| Formula | Space group | Theory | Result |
|---|---|---|---|
| RbCdLaF₆ | P312, trigonal | DFT-PBEsol | volume of the unit cell (Z = 1) 189.8 Å³ |
| RuPdSb | F4̄3m, cubic | PET-OMAD-S (machine-learned potential) | volume of the unit cell 218.1 Å³; number of formula units Z 4 |
| ScGaAlN₃ | Imm2, orthorhombic | DFT (LDA) | volume of the unit cell (Z = 2) 113.9 Å³; volume per atom 9.492 Å³ |
| TiTaAl₂ | P3m1, trigonal | PET-MAD-S 1.6 (machine-learned potential) | volume of the unit cell 201.6 Å³; number of formula units Z 3; volume per atom 16.80 Å³ |
| NaTlInCl₆ | P3̄1c, trigonal | r2SCAN+rVV10 | volume of the unit cell (18 atoms) 479.2 Å³; volume per atom 26.62 Å³ |
| KSe₃Cl | R3m, rhombohedral | PBE+D3(BJ) | volume of the unit cell (hexagonal axes, 15 atoms) 459.0 Å³ |
| Zn₂GaCr₃Se₈ | R3̄m, rhombohedral | hybrid DFT (HSE06) | volume of the unit cell (hexagonal axes) 889.6 Å³; number of formula units Z 3 |
| CuMg3SbF5 | P21 | r2SCAN+rVV10 | volume of the unit cell (80 atoms) 1061 Å³ |